Computed values

At the r2SCAN+rVV10 level, the rubidium neptunium bromide RbNpBr₆ (space group C2/m) shows an electron density of states mass of 3.6 m_e, an effective density of conduction states at 300 K of 1.7e+20 per cm³, a distance to the next conduction band of its spin of 0.05 eV, a hole mass of 4.5 m_e, a hole density of states mass of 4.9 m_e and an effective density of valence states at 300 K of 2.7e+20 per cm³.
At the r2SCAN level, LaTi2Co2 (space group I4/mmm) shows a permittivity at 633 nm (ε1) of 2.4 and a permittivity at 633 nm (ε2) of 26.
At the r2SCAN level, BaTeO₃ (space group P2₁/m) shows an electron mass (at 2° from a) of 1.4 m_e, an electron mass (along b) of 1.8 m_e and an electron mass (at 2° from the normal to the ab plane) of 11 m_e.
According to r2SCAN, the yttrium chromium oxide Y₂CrO₆ (space group I4̄2m) has an electron mass (in the ab plane) of 1.7 m_e and an electron mass (along c) of 3.5 m_e.
According to r2SCAN with HSE06 band edges, a S-on-N substitution in Zr₂N₂Se (space group P6₃/mmc) (growth conditions giving the lowest defect formation energy) has a formation energy with Fermi level at valence band top (charge +1) of 0.71 eV and a formation energy with Fermi level at valence band top (charge 0) of 1.86 eV.
At the r2SCAN with HSE06 band edges level, an Al-on-Si substitution in beta-NaFeO2-type MgSiN₂ (remark: further charges may be stable) shows a unpaired electrons (charge 0) of 1 and a unpaired electrons (charge -1) of 0.00.
At the r2SCAN+rVV10 level, GaNbMoO7 (space group P21/c) shows an energy of formation of -2.4 eV/atom.
At the r2SCAN+rVV10 level, the gold niobium telluride AuNb₄Te₈ (space group R3̄m) shows a mean Bader charge (Au) of -0.17 e, a mean Bader charge (Nb) of 1.19 e and a mean Bader charge (Te) of -0.57 e.
According to HSE06, the radium praseodymium niobium oxide Ra₂PrNbO₆ (space group C2/m) (remark: 4f levels left out) has a computed least direct gap of 4.43 eV, a computed band gap with spin-orbit coupling of 4.41 eV and a computed least direct gap with spin-orbit coupling of 4.43 eV.
According to r2SCAN+rVV10, non-crystalline carbon (mass density 2.484 g cm⁻³) (remark: a learned potential made the glass; this method failed its lab check; its conductivities tend to be low) has a Allen-Feldman thermal conductivity (100 K) of 0.459 W/(m K), a Allen-Feldman thermal conductivity (150 K) of 0.870 W/(m K), a Allen-Feldman thermal conductivity (200 K) of 1.29 W/(m K), a Allen-Feldman thermal conductivity (250 K) of 1.69 W/(m K), a Allen-Feldman thermal conductivity (400 K) of 2.55 W/(m K) and a Allen-Feldman thermal conductivity (500 K) of 2.91 W/(m K).
At the r2SCAN level, Ag6AuZn2 (space group C2/m) shows a mean Bader charge (Ag) of -0.04 e, a mean Bader charge (Au) of -0.54 e and a mean Bader charge (Zn) of 0.40 e.
According to r2SCAN+U+rVV10, TlMnIBr2 (space group P21/m) has an energy above hull of 70 meV/atom, a density of 5.41 g/cm³ and a formation energy with spin-orbit coupling of -0.935 eV/atom.
At the r2SCAN level, the potassium sodium gold oxide KNa₂AuO₂ (space group Pnnm) shows a mean electron mass of 1.50 m_e.
According to HSE06, the sodium gold oxide Na₃AuO₂ (space group P4₂/mnm) has a computed band gap of 3.0 eV.
According to r2SCAN, the nickel gallium germanide Ni₁₅GaGe₄ (space group P4/mmm) has a mean Bader charge (Ni) of -0.09 e, a mean Bader charge (Ga) of 0.46 e and a mean Bader charge (Ge) of 0.22 e.
At the r2SCAN with spin–orbit coupling level, electron carriers in MgSn(SO₄)₂ (space group C2/m) shows a highest power factor over relaxation time (300 K) of 11 ×10¹⁰ W/(m K² s), a highest power factor over relaxation time (600 K) of 19 ×10¹⁰ W/(m K² s) and a highest power factor over relaxation time (900 K) of 19 ×10¹⁰ W/(m K² s).